Compound & Space group & Functional & Remark & E$_{f}$ [eV per atom] \\
\hline
LiBa4B3N6 & Im-3m & DFT (LDA) & doubtful: it includes the strain energy of another functional's geometry & -1.39 \\
Pd$_{4}$Mn$_{5}$ & #71 & MACE-MPA-0 (machine-learned potential) & not the ground state & -0.09 \\
TaVCo$_{3}$Cu & #160 & r²SCAN+rVV10 & doubtful: the cells may be in different spin or electronic states, so their differences needn't come from the stated change & 0.09 \\
CuPtTeO$_{6}$ & #15 & r²SCAN+U & - & -0.90 \\
KMnCoGa$_{2}$P & #129 & DFT (r2SCAN) & - & -0.29 \\
ScTe (scandium monotelluride) & #225 & r²SCAN+rVV10 & - & -1.29 \\
LiCa$_{2}$SbO & #123 & DFT (LDA) & - & -1.99 \\
LiPb$_{2}$NpTe$_{4}$ & #10 & r²SCAN+rVV10 & - & -0.85 \\